Computed values

Formula	Symmetry	Method	Result
PdIrGe2	Pmc21	r²SCAN	imaginary dielectric function ε_2 (interband only) at 3 eV 16; imaginary dielectric function ε_2 (interband only) at 5 eV 11
CoFe4Ti5	P4/mmm	r²SCAN	imaginary dielectric function ε_2 (interband only) at 3 eV 29; imaginary dielectric function ε_2 (interband only) at 5 eV 11
Cu5Ni4La2	Fmmm	r²SCAN	imaginary dielectric function ε_2 (interband only) at 3 eV 10; imaginary dielectric function ε_2 (interband only) at 5 eV 6.3
AlAu3Pd3	Cmmm	r²SCAN	imaginary dielectric function ε_2 (interband only) at 0.5 eV 66; imaginary dielectric function ε_2 (interband only) at 0.75 eV 35; imaginary dielectric function ε_2 (interband only) at 1 eV 27; imaginary dielectric function ε_2 (interband only) at 1.25 eV 21; imaginary dielectric function ε_2 (interband only) at 1.5 eV 20; imaginary dielectric function ε_2 (interband only) at 2 eV 15